tetragonal AlInAs₂(001) [zincblende (100)] covered by rhombohedral GeTe(112̄0) by r2SCAN+rVV10 with HSE06 band edges => conduction band step from AlInAs₂ to GeTe -0.19 eV